DFT results

Formula & Space group & Method & Result \\
\hline
Ag7In3 & C2/m & r²SCAN+D3(BJ)-ATM & unit-cell volume (Z = 2) 368.4 Å³ \\
TiMnSm₂O₆ & P2₁/c, monoclinic & r²SCAN+U+rVV10 & unit-cell volume (Z = 2) 241.0 Å³ \\
ZrHf₂CN₂ & C2, monoclinic & PBE & unit-cell volume (24 atoms) 291.1 Å³ \\
CoRu₃WSi₅ & P4mm, tetragonal & r²SCAN & unit-cell volume 123.0 Å³; number of atoms in the cell 10 \\
IrK₂O₄ & C2/m, monoclinic & r²SCAN & unit-cell volume (14 atoms) 205.2 Å³; volume per atom 14.66 Å³ \\
Sc2AlSi2 & P4/mbm & r²SCAN & unit-cell volume 173.3 Å³; number of formula units Z 2 \\
Be₄Si₂C₅ & P-3m1, trigonal & r²SCAN & unit-cell volume 92.84 Å³; number of formula units Z 1 \\
Sr₄O₂TeSe & Amm2, orthorhombic & r²SCAN & unit-cell volume (Z = 2) 433.9 Å³ \\
Sb₃Al₃N₂As₄ & P3m1, trigonal & MACE-MPA-0 (machine-learned potential) & unit-cell volume 282.8 Å³; number of atoms in the cell 12 \\
ZnIn₂Pd & Pmm2, orthorhombic & revPBE & unit-cell volume (4 atoms) 80.49 Å³; volume per atom 20.12 Å³ \\
Al₂GaInP₄ & Amm2, orthorhombic & PET-OMAD-S (machine-learned potential) & unit-cell volume 344.7 Å³; number of formula units Z 2 \\
MoMnN₂ & P6₃/mmc, hexagonal & MACE-MPA-0 (machine-learned potential) & unit-cell volume 74.86 Å³; number of atoms in the cell 8 \\
SnCd₃Te₄ & Imma, orthorhombic & PET-OMAD-S (machine-learned potential) & unit-cell volume 889.4 Å³; number of atoms in the cell 32 \\
ZnSc₂Nb₃ & P4/mmm, tetragonal & PBEsol & unit-cell volume 109.1 Å³; number of formula units Z 1 \\
AlMn₂SbO₆ & R3, rhombohedral & r²SCAN+U & unit-cell volume (hexagonal axes, 30 atoms) 330.3 Å³; volume per atom 11.01 Å³ \\
Li3BiO4 & I4/mmm & r²SCAN & unit-cell volume 158.6 Å³; number of formula units Z 2 \\
ZrMoGe & Pnma & r²SCAN & unit-cell volume (12 atoms) 209.6 Å³ \\
AgLi₄H₃ & R-3m, rhombohedral & optB86b-vdW & unit-cell volume (hexagonal axes, 24 atoms) 244.1 Å³ \\
Sc4SnGeN2 & P-6m2 & r²SCAN & unit-cell volume 129.1 Å³; number of atoms in the cell 8; volume per atom 16.14 Å³ \\
Au4Ag2In3 & C2/m & r²SCAN & unit-cell volume (18 atoms) 353.9 Å³ \\
FeNi2B & Pnma & r²SCAN & unit-cell volume (Z = 4) 152.5 Å³ \\
Si₂Se₃S & Cm, monoclinic & PBE+D3(BJ) & unit-cell volume 314.0 Å³; number of formula units Z 2 \\
Pt₈PdCo₂ & C2/m, monoclinic & r²SCAN & unit-cell volume (22 atoms) 322.5 Å³ \\
Th₂As₂Se & P-3m1, trigonal & mBEEF & unit-cell volume (Z = 1) 134.9 Å³ \\
MnFe3 & Pmmn & PBEsol & unit-cell volume 79.23 Å³; number of formula units Z 2 \\
clinopyroxene MgGeO₃ & C2/c, monoclinic & PBE & unit-cell volume 451.4 Å³; number of atoms in the cell 40 \\
MnLi₂O₂ & Immm, orthorhombic & r²SCAN+rVV10 & unit-cell volume 105.0 Å³; number of formula units Z 2; volume per atom 10.50 Å³ \\
RbIBr2 & Pnma & r²SCAN+rVV10 & unit-cell volume 577.4 Å³; number of atoms in the cell 16 \\
Hf₂GeSiO₈ & I-4, tetragonal & r²SCAN & unit-cell volume 238.7 Å³; number of formula units Z 2 \\
TlRhNbLi & F-43m, cubic & PBE0 & unit-cell volume (Z = 4) 253.1 Å³; volume per atom 15.82 Å³ \\
V₂TiTe₃ & P6₃22, hexagonal & r²SCAN+D4 & unit-cell volume (12 atoms) 277.0 Å³; volume per atom 23.08 Å³ \\
NbN & I41md & LDA & unit-cell volume (Z = 4) 83.07 Å³ \\